First-principles data

Compound, Symmetry, Method, Result
Gd7LuO12, I2_12_12_1, r2SCAN meta-GGA, elastic tensor component C11 209 GPa; elastic tensor component C12 111 GPa; elastic tensor component C13 111 GPa; elastic tensor component C22 211 GPa; elastic tensor component C23 111 GPa; elastic tensor component C33 211 GPa
B2Co2Nb, Cmc2_1, r2SCAN meta-GGA, elastic tensor component C44 159 GPa; elastic tensor component C55 195 GPa; elastic tensor component C66 189 GPa